Simulation summary

Task: estimate the DFT-r2SCAN result for trigonal intermetallic TiCo₃Ga₂ (P3̄m1, #164).
Answer: intraband plasma frequency 2.94 eV, root-mean-square Fermi velocity 3.99 ×10⁵ m/s, product of resistivity and mean free path 24.1 ×10⁻¹⁶ Ω m², lowest Drude plasma frequency 2.56 eV, maximum Drude plasma frequency 3.11 eV and ρλ along the most favorable axis 21.2 ×10⁻¹⁶ Ω m²

Q: What does r2SCAN+U give for triclinic Ag₆Cu₃F₁₄ (silver copper fluoride) (P1, #1)?
A: The intraband plasma frequency is 0.22 eV, the root-mean-square Fermi velocity is 0.34 ×10⁵ m/s, the product of resistivity and mean free path is 367 ×10⁻¹⁶ Ω m², the lowest Drude plasma frequency is 0.13 eV, the maximum Drude plasma frequency is 0.28 eV and the ρλ along the most favorable axis is 249 ×10⁻¹⁶ Ω m².

Q: What does DFT-r2SCAN give for IrAu2Zn3 (Cmmm)?
A: The intraband plasma frequency is 5.87 eV, the root-mean-square Fermi velocity is 9.19 ×10⁵ m/s, the product of resistivity and mean free path is 13.9 ×10⁻¹⁶ Ω m², the lowest Drude plasma frequency is 5.33 eV, the maximum Drude plasma frequency is 6.73 eV and the ρλ along the most favorable axis is 11.0 ×10⁻¹⁶ Ω m².

Q: What does DFT-r2SCAN give for monoclinic intermetallic CrRh₂Pt₈ (C2/m, #12)?
A: The intraband plasma frequency is 4.88 eV, the root-mean-square Fermi velocity is 3.36 ×10⁵ m/s, the product of resistivity and mean free path is 7.87 ×10⁻¹⁶ Ω m², the lowest Drude plasma frequency is 4.54 eV, the maximum Drude plasma frequency is 5.24 eV and the ρλ along the most favorable axis is 6.95 ×10⁻¹⁶ Ω m².

Q: What does r2SCAN+U give for triclinic CuNiF₅ (copper nickel fluoride) (P1̄, #2)?
A: The intraband plasma frequency is 1.66 eV, the root-mean-square Fermi velocity is 2.85 ×10⁵ m/s, the product of resistivity and mean free path is 53.2 ×10⁻¹⁶ Ω m², the lowest Drude plasma frequency is 1.31 eV, the maximum Drude plasma frequency is 1.92 eV and the ρλ along the most favorable axis is 41.8 ×10⁻¹⁶ Ω m².

Q: What does r2SCAN+rVV10 give for monoclinic TiSbS₄ (C2/m, #12)?
A: The intraband plasma frequency is 2.86 eV, the root-mean-square Fermi velocity is 4.48 ×10⁵ m/s, the product of resistivity and mean free path is 30.3 ×10⁻¹⁶ Ω m², the lowest Drude plasma frequency is 0.96 eV, the maximum Drude plasma frequency is 4.07 eV and the ρλ along the most favorable axis is 17.5 ×10⁻¹⁶ Ω m².

Task: estimate the DFT-r2SCAN result for rhombohedral intermetallic Sr₃Pt₈Sn (R3m, #160).
Answer: intraband plasma frequency 3.46 eV, root-mean-square Fermi velocity 4.00 ×10⁵ m/s, product of resistivity and mean free path 17.6 ×10⁻¹⁶ Ω m², lowest Drude plasma frequency 3.17 eV, maximum Drude plasma frequency 3.60 eV and ρλ along the most favorable axis 16.3 ×10⁻¹⁶ Ω m²

Q: What does DFT-r2SCAN give for orthorhombic intermetallic Sc₆Rh₅Zn (Immm, #71)?
A: The intraband plasma frequency is 3.87 eV, the root-mean-square Fermi velocity is 4.43 ×10⁵ m/s, the product of resistivity and mean free path is 15.2 ×10⁻¹⁶ Ω m², the lowest Drude plasma frequency is 3.44 eV, the maximum Drude plasma frequency is 4.10 eV and the ρλ along the most favorable axis is 13.7 ×10⁻¹⁶ Ω m².

Task: estimate the DFT-r2SCAN result for Y4Ni3Ir (Pmm2).
Answer: intraband plasma frequency 3.61 eV, root-mean-square Fermi velocity 3.74 ×10⁵ m/s, product of resistivity and mean free path 15.3 ×10⁻¹⁶ Ω m², lowest Drude plasma frequency 2.38 eV, maximum Drude plasma frequency 4.22 eV and ρλ along the most favorable axis 11.6 ×10⁻¹⁶ Ω m²

Q: What does DFT-r2SCAN give for monoclinic intermetallic Pd₆AuSn (C2/m, #12)?
A: The intraband plasma frequency is 5.11 eV, the root-mean-square Fermi velocity is 5.26 ×10⁵ m/s, the product of resistivity and mean free path is 11.1 ×10⁻¹⁶ Ω m², the lowest Drude plasma frequency is 5.00 eV, the maximum Drude plasma frequency is 5.23 eV and the ρλ along the most favorable axis is 10.6 ×10⁻¹⁶ Ω m².

Task: estimate the DFT-r2SCAN result for tetragonal Ca₂MgPt₄Si₃ (calcium magnesium platinum silicide) (P4̄m2, #115).
Answer: intraband plasma frequency 4.41 eV, root-mean-square Fermi velocity 5.22 ×10⁵ m/s, product of resistivity and mean free path 13.9 ×10⁻¹⁶ Ω m², lowest Drude plasma frequency 3.22 eV, maximum Drude plasma frequency 4.90 eV and ρλ along the most favorable axis 11.0 ×10⁻¹⁶ Ω m²

Task: estimate the DFT-r2SCAN result for YMn2PN (Cmcm).
Answer: intraband plasma frequency 2.17 eV, root-mean-square Fermi velocity 2.35 ×10⁵ m/s, product of resistivity and mean free path 26.7 ×10⁻¹⁶ Ω m², lowest Drude plasma frequency 1.37 eV, maximum Drude plasma frequency 2.51 eV and ρλ along the most favorable axis 20.3 ×10⁻¹⁶ Ω m²

Q: What does DFT-r2SCAN give for orthorhombic intermetallic CaLaGa₂ (Amm2, #38)?
A: The intraband plasma frequency is 2.39 eV, the root-mean-square Fermi velocity is 2.91 ×10⁵ m/s, the product of resistivity and mean free path is 26.4 ×10⁻¹⁶ Ω m², the lowest Drude plasma frequency is 1.91 eV, the maximum Drude plasma frequency is 2.74 eV and the ρλ along the most favorable axis is 20.3 ×10⁻¹⁶ Ω m².

Q: What does DFT-r2SCAN give for monoclinic Ir₂Ge₅ (iridium germanide) (C2/c, #15)?
A: The intraband plasma frequency is 3.83 eV, the root-mean-square Fermi velocity is 5.44 ×10⁵ m/s, the product of resistivity and mean free path is 20.6 ×10⁻¹⁶ Ω m², the lowest Drude plasma frequency is 2.90 eV, the maximum Drude plasma frequency is 4.49 eV and the ρλ along the most favorable axis is 15.9 ×10⁻¹⁶ Ω m².

Task: estimate the DFT-r2SCAN result for orthorhombic intermetallic BaCu₂GaAl₂ (Cmcm, #63).
Answer: intraband plasma frequency 3.13 eV, root-mean-square Fermi velocity 5.99 ×10⁵ m/s, product of resistivity and mean free path 31.0 ×10⁻¹⁶ Ω m², lowest Drude plasma frequency 1.87 eV, maximum Drude plasma frequency 3.71 eV and ρλ along the most favorable axis 22.6 ×10⁻¹⁶ Ω m²

Q: What does DFT-r2SCAN give for cubic Hf₄Mn₇Ge₆ (hafnium manganese germanide) (Im3̄m, #229)?
A: The intraband plasma frequency is 2.31 eV, the root-mean-square Fermi velocity is 2.50 ×10⁵ m/s, the product of resistivity and mean free path is 25.3 ×10⁻¹⁶ Ω m² and the transport spin polarization Pt is 34 %.

Task: estimate the DFT-r2SCAN result for AgSeF6 (Fm-3m).
Answer: intraband plasma frequency 2.67 eV, root-mean-square Fermi velocity 5.59 ×10⁵ m/s and product of resistivity and mean free path 38.5 ×10⁻¹⁶ Ω m²

Task: estimate the DFT-r2SCAN result for tetragonal intermetallic Pd₂TaGa (P4/mmm, #123).
Answer: intraband plasma frequency 6.09 eV, root-mean-square Fermi velocity 6.26 ×10⁵ m/s, product of resistivity and mean free path 8.81 ×10⁻¹⁶ Ω m², lowest Drude plasma frequency 5.62 eV, maximum Drude plasma frequency 6.31 eV and ρλ along the most favorable axis 7.95 ×10⁻¹⁶ Ω m²

Task: estimate the DFT-r2SCAN result for cubic intermetallic MgGaAl (F4̄3m, #216).
Answer: intraband plasma frequency 3.78 eV, root-mean-square Fermi velocity 7.65 ×10⁵ m/s and product of resistivity and mean free path 27.5 ×10⁻¹⁶ Ω m²

Q: What does DFT-r2SCAN give for tetragonal intermetallic Zr₄RhCd (P4/mmm, #123)?
A: The intraband plasma frequency is 3.61 eV, the root-mean-square Fermi velocity is 3.97 ×10⁵ m/s, the product of resistivity and mean free path is 16.2 ×10⁻¹⁶ Ω m², the lowest Drude plasma frequency is 2.54 eV, the maximum Drude plasma frequency is 4.04 eV and the ρλ along the most favorable axis is 12.9 ×10⁻¹⁶ Ω m².

Q: What does DFT-r2SCAN give for monoclinic Ba₈PdAu₂P (barium palladium gold phosphide) (P2/m, #10)?
A: The intraband plasma frequency is 1.52 eV, the root-mean-square Fermi velocity is 2.41 ×10⁵ m/s, the product of resistivity and mean free path is 54.6 ×10⁻¹⁶ Ω m², the lowest Drude plasma frequency is 1.23 eV, the maximum Drude plasma frequency is 1.73 eV and the ρλ along the most favorable axis is 45.1 ×10⁻¹⁶ Ω m².

Q: What does DFT-r2SCAN give for ZrNbSi (Pnma)?
A: The intraband plasma frequency is 3.03 eV, the root-mean-square Fermi velocity is 3.31 ×10⁵ m/s, the product of resistivity and mean free path is 19.2 ×10⁻¹⁶ Ω m², the lowest Drude plasma frequency is 2.55 eV, the maximum Drude plasma frequency is 3.68 eV and the ρλ along the most favorable axis is 13.0 ×10⁻¹⁶ Ω m².

Task: estimate the DFT-r2SCAN result for tetragonal intermetallic MgZrZn (P4mm, #99).
Answer: intraband plasma frequency 3.51 eV, root-mean-square Fermi velocity 4.18 ×10⁵ m/s, product of resistivity and mean free path 17.8 ×10⁻¹⁶ Ω m², lowest Drude plasma frequency 1.85 eV, maximum Drude plasma frequency 4.09 eV and ρλ along the most favorable axis 12.9 ×10⁻¹⁶ Ω m²

Q: What does DFT-r2SCAN give for orthorhombic intermetallic Sr₃PdIn₂ (Pnma, #62)?
A: The intraband plasma frequency is 2.37 eV, the root-mean-square Fermi velocity is 3.12 ×10⁵ m/s, the product of resistivity and mean free path is 29.8 ×10⁻¹⁶ Ω m², the lowest Drude plasma frequency is 1.49 eV, the maximum Drude plasma frequency is 3.46 eV and the ρλ along the most favorable axis is 15.1 ×10⁻¹⁶ Ω m².

Task: estimate the DFT-r2SCAN result for hexagonal intermetallic YNi₃Al₂ (P6/mmm, #191).
Answer: intraband plasma frequency 5.37 eV, root-mean-square Fermi velocity 6.07 ×10⁵ m/s, product of resistivity and mean free path 11.0 ×10⁻¹⁶ Ω m², lowest Drude plasma frequency 3.53 eV, maximum Drude plasma frequency 7.85 eV and ρλ along the most favorable axis 5.73 ×10⁻¹⁶ Ω m²

Task: estimate the DFT-r2SCAN result for Ti6PdPt (Pm-3).
Answer: intraband plasma frequency 3.09 eV, root-mean-square Fermi velocity 2.70 ×10⁵ m/s, product of resistivity and mean free path 14.8 ×10⁻¹⁶ Ω m² and transport spin polarization Pt 17 %

Task: estimate the DFT-r2SCAN result for tetragonal BaMg₂ZnGe (barium magnesium zinc germanide) (I4mm, #107).
Answer: intraband plasma frequency 3.77 eV, root-mean-square Fermi velocity 6.12 ×10⁵ m/s, product of resistivity and mean free path 21.8 ×10⁻¹⁶ Ω m², lowest Drude plasma frequency 3.39 eV, maximum Drude plasma frequency 3.95 eV and ρλ along the most favorable axis 19.8 ×10⁻¹⁶ Ω m²

Q: What does DFT-r2SCAN give for tetragonal SrGeN (P4/nmm, #129)?
A: The intraband plasma frequency is 5.06 eV, the root-mean-square Fermi velocity is 9.47 ×10⁵ m/s, the product of resistivity and mean free path is 19.8 ×10⁻¹⁶ Ω m², the lowest Drude plasma frequency is 1.85 eV, the maximum Drude plasma frequency is 6.05 eV and the ρλ along the most favorable axis is 14.1 ×10⁻¹⁶ Ω m².

Task: estimate the DFT-r2SCAN result for orthorhombic intermetallic LaPd₂Al₃ (Cmcm, #63).
Answer: intraband plasma frequency 3.51 eV, root-mean-square Fermi velocity 4.53 ×10⁵ m/s, product of resistivity and mean free path 19.8 ×10⁻¹⁶ Ω m², lowest Drude plasma frequency 3.23 eV, maximum Drude plasma frequency 3.79 eV and ρλ along the most favorable axis 17.4 ×10⁻¹⁶ Ω m²

Task: estimate the DFT-r2SCAN result for monoclinic intermetallic Mg₇In₃ (C2/m, #12).
Answer: intraband plasma frequency 6.74 eV, root-mean-square Fermi velocity 10.0 ×10⁵ m/s, product of resistivity and mean free path 11.4 ×10⁻¹⁶ Ω m², lowest Drude plasma frequency 6.53 eV, maximum Drude plasma frequency 6.98 eV and ρλ along the most favorable axis 10.8 ×10⁻¹⁶ Ω m²

Q: What does DFT-r2SCAN give for CaSc2Pd9 (R-3m)?
A: The intraband plasma frequency is 3.33 eV, the root-mean-square Fermi velocity is 3.18 ×10⁵ m/s, the product of resistivity and mean free path is 15.6 ×10⁻¹⁶ Ω m², the lowest Drude plasma frequency is 2.45 eV, the maximum Drude plasma frequency is 3.69 eV and the ρλ along the most favorable axis is 13.6 ×10⁻¹⁶ Ω m².

Task: estimate the DFT-r2SCAN result for hexagonal Cr₂IrC (chromium iridium carbide) (P6₃/mmc, #194).
Answer: intraband plasma frequency 3.71 eV, root-mean-square Fermi velocity 3.06 ×10⁵ m/s, product of resistivity and mean free path 12.1 ×10⁻¹⁶ Ω m², lowest Drude plasma frequency 2.59 eV, maximum Drude plasma frequency 4.16 eV and ρλ along the most favorable axis 10.2 ×10⁻¹⁶ Ω m²